Computed values

BiAs3Te6 [R3m] (gap: HSE06, wavelength: 193, thickness: 500) was studied in an independent-particle absorption spectrum (r2SCAN, shifted to HSE06's gap), where its calculated height of the onset of absorption above the band gap equals 0.05 eV, its refractive index at 193 nm equals 0.94 and its birefringence at 193 nm equals 0.450.

Within an independent-particle absorption spectrum (r2SCAN, shifted to HSE06's gap), Mg7HfSn7GeF48 [R3] (gap: HSE06, wavelength: 589, thickness: 500) is found to have a calculated height of the onset of absorption above the band gap of 0.07 eV, a refractive index at 589 nm of 1.46 and a birefringence at 589 nm of 0.002.

NbNaCs2Se4 [Fddd] was studied in an independent-particle absorption spectrum (r2SCAN+rVV10, shifted to HSE06's gap), where its calculated height of the onset of absorption above the band gap equals 0.23 eV, its birefringence at 589 nm equals 0.017 and its refractive index at 589 nm equals 2.25.

AsIO5 [Cc] (gap: HSE06, wavelength: 589, thickness: 500) was studied in an independent-particle absorption spectrum (r2SCAN, shifted to HSE06's gap), where its calculated height of the onset of absorption above the band gap equals 0.01 eV, its refractive index at 589 nm equals 2.02 and its birefringence at 589 nm equals 0.172.